DFT results

Within r2SCAN+rVV10, RbGaBr3 [P21/c, no. 14] is found to have an average Bader volume of Rb of 28.8 Å³, an average Bader volume of Ga of 16.0 Å³ and an average Bader volume of Br of 42.4 Å³.

Within r²SCAN, K3PaNb2O9 [P-3m1, no. 164] is found to have an electron density-of-states effective mass of 2.7 m_e, a N_C (300 K) of 1.1e+20 cm⁻³, an energy difference between the first and second conduction bands of 0.00 eV, a hole effective mass of 2.1 m_e, a m_h* (DOS) of 8.4 m_e and an effective DOS N_v (T = 300 K) of 6.1e+20 cm⁻³.

K on Ba's site in BaAl2Te4 [P4/nbm] was studied in r2SCAN+rVV10 with HSE06 band edges (remark: further charges may be stable), where its unpaired-spin count for q = 0 equals 1 and its unpaired-spin count for q = -1 equals 0.00.

Within LDA, ordered Ga0.875Al0.125As0.25Sb0.75 [Pm, no. 6] (under biaxial strain of +2.4% in the (001) plane, other dimensions fixed) is found to have a strain energy per atom of 11.90 meV per atom and a mean in-plane normal stress in the tension-positive convention of 2.847 GPa.

Pb3SnTe4 [R-3m, no. 166] was studied in r2SCAN+rVV10, where its density equals 7.73 g/cm³, its ΔE vs. competing phases equals 3 meV per atom and its cohesive energy E_c equals 3.28 eV per atom.

LaGaOS2 [Pbcm] was studied in HSE06, where its ε_∞ equals 5.92, its RI equals 2.43, its birefringence Δn equals 0.138, its below-bandgap Fresnel reflectance equals 0.174 and its electronic polarizability equals 13.8 Å³ per formula unit.

Within r2SCAN + SOC, GeAsSe [C2/m] (remark: The undoped crystal's own electrons and holes change the coefficient by 10 μV/K or more up to 10¹⁸ per cm³ at 600 K and up to 10¹⁹ at 900 K, and the second set's often at heavier doping and lower temperature too. Those values, of which some even have their sign reversed, hang on the gap, and on giving electrons and holes the same relaxation time. r2SCAN usually makes a gap too narrow. HSE06 gives these bands a gap of 1.06 eV) is found to have an intrinsic electrical conductivity divided by the relaxation time at 600 K of 0.024 ×10¹⁸ per Ω m s and an intrinsic electrical conductivity divided by the relaxation time at 900 K of 0.36 ×10¹⁸ per Ω m s.

Within r²SCAN, TaAl [Cmcm, no. 63] is found to have a theoretical band gap of 0.00 eV. As measured, TaAl (phase not stated) has a band gap of 0 eV (metallic, no gap).